Simulation summary

r2SCAN meta-GGA run on Lu3GaO6 [R-3] finished: total magnetic moment = 0.00 μB/formula unit